formula & symmetry & method & remark & result & experiment \\
\hline
Ag$_6$(TeO$_6$)(O$_2$) & R-3, rhombohedral & r2SCAN & - & Bader partial charge averaged over Ag sites 0.72 e; Bader partial charge averaged over Te sites 3.29 e; Bader partial charge averaged over O sites -0.95 e & - \\
NdVO$_4$ (neodymium vanadate) & I4$_1$/amd, tetragonal & HSE06 & 4f levels left out & calculated bandgap energy 4.6 eV & optical gap 3.72 eV (zircon, single crystal, 298 K, direct, optical absorption) \\
HfAgIn & Pmmn, orthorhombic & r2SCAN & - & electric field gradient V$_{zz}$ at Hf -19.4 ×10²¹ V/m²; asymmetry parameter η of the Hf EFG tensor 0.25; Hf NQCC (absolute value) 1577 MHz; highest ν$_{NQR}$(Hf) 336 MHz; electric field gradient V$_{zz}$ at Ag 2.24 ×10²¹ V/m²; asymmetry parameter η of the Ag EFG tensor 0.18 & - \\
Cu$_2$CdSiSe$_2$S$_2$ & C2, monoclinic & r2SCAN & - & modulus of elasticity in shear 28.5 GPa; tensile modulus 75.8 GPa; Poisson ratio (ν) 0.33; D$_{calc}$ 4.92 g cm⁻³; B 73.8 GPa; universal anisotropic index 0.83 & - \\